DFT results

When La1 Rb3 Sc2 Se6 (C2/m, monoclinic) is calculated with r2SCAN+rVV10, the VB1–VB2 splitting is 0.00 eV.

When Ag1 Cs2 F6 Ir1 (Fm-3m, cubic) is calculated with r2SCAN, the VB1–VB2 splitting is 0.00 eV.

We ran r2SCAN+rVV10 on Cs2RbGe2Cl7 (C2/m) and found that its VB1–VB2 splitting is 0.46 eV.

We ran r2SCAN+rVV10 on C4H8Br4STe (P-1, triclinic) and found that its VB1–VB2 splitting is 0.01 eV.

We ran r2SCAN+rVV10 on C12H34Cl6O14Tb2 (P-1, triclinic) and found that its VB1–VB2 splitting is 0.00 eV.

We ran r2SCAN+rVV10 on Cs2AgPdCl5 (P4/mmm) and found that its VB1–VB2 splitting is 0.59 eV.

We ran r2SCAN on Pr2 S5 Sn1 (Pbam, orthorhombic) and found that its VB1–VB2 splitting is 0.11 eV.

When C6H6S6 (P2_1/c, monoclinic) is calculated with r2SCAN+rVV10, the VB1–VB2 splitting is 0.00 eV.

When Rb3 Sb1 Te6 Y2 (C2/m, monoclinic) is calculated with r2SCAN+rVV10, the VB1–VB2 splitting is 0.16 eV.

When Au2 Bi1 P1 Rb4 (Amm2, orthorhombic) is calculated with r2SCAN+rVV10, the VB1–VB2 splitting is 0.65 eV.

When Cs1 La1 O8 S2 (P-3, trigonal) is calculated with r2SCAN, the VB1–VB2 splitting is 0.00 eV.

When Bi1 Cs2 Li4 Sb1 (Pmm2, orthorhombic) is calculated with r2SCAN+rVV10, the VB1–VB2 splitting is 0.28 eV.

We ran r2SCAN on ordered Rb0.5Li1.5S (C2/m, monoclinic) and found that its VB1–VB2 splitting is 0.09 eV.

We ran r2SCAN on Bi2MgPtO6 (P21/c) and found that its VB1–VB2 splitting is 0.00 eV.

When Tl3Ca2HgF9 (P-3m1) is calculated with r2SCAN, the VB1–VB2 splitting is 0.00 eV.

We ran r2SCAN on YAgSeS (Cmm2) and found that its VB1–VB2 splitting is 0.53 eV.

When BeAsH (Pmc21) is calculated with r2SCAN, the VB1–VB2 splitting is 1.28 eV.

When Br8 Ca2 Cd1 Sn1 (P2/m, monoclinic) is calculated with r2SCAN+rVV10, the VB1–VB2 splitting is 1.08 eV.

We ran r2SCAN+rVV10 on C8H8Cl3N3O4S2 (P-1, triclinic) and found that its VB1–VB2 splitting is 0.02 eV.

We ran r2SCAN on K1 Nd1 O3 Pd1 (C2/m, monoclinic) and found that its VB1–VB2 splitting is 0.00 eV.

When I1 O8 Pa1 Sc2 (Cmmm, orthorhombic) is calculated with r2SCAN, the VB1–VB2 splitting is 1.33 eV.

We ran r2SCAN on SrCu2GeS4 (Pmn21) and found that its VB1–VB2 splitting is 0.09 eV.

We ran r2SCAN+rVV10 on As1 F1 O1 (Cc, monoclinic) and found that its VB1–VB2 splitting is 0.76 eV.

We ran r2SCAN+rVV10 on BaLaInS4 (P21/m) and found that its VB1–VB2 splitting is 0.16 eV.